Computed values

Within PBEsol+DMFT, Ru [Fm-3m, cubic] is found to have a linear specific heat coefficient γ of 3.143 mJ/(mol K²). Experiment gives Ru (A3, P63/mmc) a Sommerfeld coefficient of 2.8 mJ/(mol K²). Within PBEsol+DMFT, NbNi [Pmma, orthorhombic] is found to have a linear specific heat coefficient γ of 6.938 mJ/(mol K²). Within r²SCAN, LaRuP2 [P21/m] is found to have a ΔE_hull of 108 meV per atom, a crystal binding energy relative to isolated atoms of 5.40 eV/atom, a DOS at E_F of 0.42 per eV per atom, an unrenormalised electronic heat capacity coefficient of 3.92 mJ/(mol K²) and a ρ_calc of 6.23 g/cc. LaMnRuP2 [I-4m2, tetragonal] was studied in r²SCAN, where its ΔE_hull equals 70 meV per atom, its crystal binding energy relative to isolated atoms equals 5.11 eV/atom, its DOS at E_F equals 0.33 per eV per atom, its unrenormalised electronic heat capacity coefficient equals 3.85 mJ/(mol K²) and its ρ_calc equals 6.70 g/cc. Within r²SCAN, CaCo2Ga2 [P4/nmm, tetragonal] is found to have a ΔE_hull of 215 meV per atom, a crystal binding energy relative to isolated atoms of 3.59 eV/atom, a DOS at E_F of 0.52 per eV per atom, an unrenormalised electronic heat capacity coefficient of 6.15 mJ/(mol K²) and a ρ_calc of 5.96 g/cc. WO3 [Cc] was studied in r2SCAN+U, harmonic, at constant volume, where its phonon heat capacity at 298 K in the harmonic approximation (r2SCAN+U) equals 71.2 J/(mol K). When WO3 (P21/c) is measured, the heat capacity is 72.8 J/(mol K) (298 K). K5Np3O12 [P-62m, hexagonal] was studied in r²SCAN, where its ΔE_hull equals 32 meV per atom, its crystal binding energy relative to isolated atoms equals 5.24 eV/atom, its DOS at E_F equals 0.71 per eV per atom, its unrenormalised electronic heat capacity coefficient equals 33.6 mJ/(mol K²), its ρ_calc equals 5.32 g/cc and its formation energy per atom including spin-orbit coupling equals -2.711 eV/atom. V5Mo4Fe [P4/mmm, tetragonal] was studied in r²SCAN, where its ΔE_hull equals 17 meV per atom, its crystal binding energy relative to isolated atoms equals 5.16 eV/atom, its DOS at E_F equals 0.55 per eV per atom, its unrenormalised electronic heat capacity coefficient equals 13.0 mJ/(mol K²) and its ρ_calc equals 8.23 g/cc. paramontroseite VO2 was studied in PBEsol+DMFT, where its linear specific heat coefficient γ equals 27.246 mJ/(mol K²). NbCo4Pt [F-43m] was studied in PBEsol+DMFT, where its linear specific heat coefficient γ equals 69.96 mJ/(mol K²). CaPtAu2Ga4 [R-3m, rhombohedral] was studied in r²SCAN, where its ΔE_hull equals 117 meV per atom, its crystal binding energy relative to isolated atoms equals 3.74 eV/atom, its DOS at E_F equals 0.36 per eV per atom, its unrenormalised electronic heat capacity coefficient equals 6.72 mJ/(mol K²), its ρ_calc equals 9.57 g/cc and its formation energy per atom including spin-orbit coupling equals -0.495 eV/atom. Within r²SCAN, CaNiGa [Pnma, orthorhombic] is found to have a ΔE_hull of 47 meV per atom, a crystal binding energy relative to isolated atoms of 3.62 eV/atom, a DOS at E_F of 0.52 per eV per atom, an unrenormalised electronic heat capacity coefficient of 3.66 mJ/(mol K²) and a ρ_calc of 5.13 g/cc. ordered ZnTe0.5Se0.5 [I-42d, tetragonal] was studied in r2SCAN+rVV10, where its constant-volume heat capacity (Cv, 50 K) equals 18.4 J/(mol K), its constant-volume heat capacity (Cv, 100 K) equals 35.0 J/(mol K), its constant-volume heat capacity (Cv, 200 K) equals 45.2 J/(mol K), its constant-volume heat capacity (Cv, 298 K) equals 47.6 J/(mol K), its constant-volume heat capacity (Cv, 600 K) equals 49.4 J/(mol K) and its constant-volume heat capacity (Cv, 1000 K) equals 49.6 J/(mol K). Within r2SCAN+rVV10, amorphous 23.5Al2O3·43.2ZrO2·33.3SiO2 (remark: a learned potential made the glass) is found to have a vibrational contribution to the entropy at 300 K of 1.88 k_B per atom and a vibrational zero-point energy of 86.4 meV per atom. V2Sn3S2Se8 [P3m1, trigonal] was studied in PBEsol+DMFT, where its linear specific heat coefficient γ equals 110.28 mJ/(mol K²). Within r2SCAN+rVV10, BaAg2GaSe4 [I222] is found to have a ΔE_hull of 10 meV per atom, a crystal binding energy relative to isolated atoms of 3.71 eV/atom, a DOS at E_F of 0.39 per eV per atom, an unrenormalised electronic heat capacity coefficient of 7.36 mJ/(mol K²) and a ρ_calc of 6.04 g/cc.